Simulation summary

pyrite-type PbO2, +1.5% [110]/[001] shear strain | PET-MAD-S 1.6+D3(BJ) (machine-learned potential) | min. optical phonon freq. at Γ (imag. as negative): 33.27 cm⁻¹
HfNb2V3N6 (space group P312) | GGA-PBEsol | min. optical phonon freq. at Γ (imag. as negative): 151.3 cm⁻¹
Rb2CdF2Cl2 (space group I4/mmm), at p = 3 GPa | r²SCAN | min. optical phonon freq. at Γ (imag. as negative): 59.42 cm⁻¹ | direction-averaged optical dielectric constant: 2.606 | isotropically averaged refractive index n(λ → ∞): 1.614 | birefringence (ne − no): 0.056
CuAgCl2 (space group P-4m2) | AM05 | min. optical phonon freq. at Γ (imag. as negative): 28.91 cm⁻¹
TaNb3C2P2 (space group P3m1) | PET-OMat-S (machine-learned potential) | min. optical phonon freq. at Γ (imag. as negative): 104.0 cm⁻¹
Si3Ge7 (space group R3m), -1% biaxial strain parallel to (0001) | GGA-PBEsol | min. optical phonon freq. at Γ (imag. as negative): 47.55 cm⁻¹
NaLiAgSb (space group F-43m) | DFT-LDA | min. optical phonon freq. at Γ (imag. as negative): 107.7 cm⁻¹
Pb2Sn2SeTe3 (space group R-3m) | MACE-MPA-0 (machine-learned potential) | min. optical phonon freq. at Γ (imag. as negative): 24.62 cm⁻¹
Pd2GeO6 (space group C2/m) | r2SCAN+rVV10 | min. optical phonon freq. at Γ (imag. as negative): 132.5 cm⁻¹
Y2Zn2AsSbO2 (space group P4mm) | r²SCAN | min. optical phonon freq. at Γ (imag. as negative): 51.65 cm⁻¹ | lattice thermal conductivity perpendicular to the c axis at 300 K: 4.290 W/m·K
GaAl2N3 (space group P4/nmm), at p = 20 GPa | r²SCAN | min. optical phonon freq. at Γ (imag. as negative): 168.1 cm⁻¹ | directionally averaged lattice thermal conductivity κL at 300 K: 43.99 W/m·K | lattice thermal conductivity perpendicular to the c axis at 300 K: 50.27 W/m·K | c-axis lattice thermal conductivity at 300 K: 31.44 W/m·K | mean phonon thermal conductivity κph at 300 K, excluding phonon-isotope scattering: 44.47 W/m·K
Cd2GeSe4 (space group I-42m), (001) plane strained biaxially by +2.4%, remaining dimensions unchanged | r²SCAN | min. optical phonon freq. at Γ (imag. as negative): 50.19 cm⁻¹ | direction-averaged optical dielectric constant: 6.023 | isotropically averaged refractive index n(λ → ∞): 2.454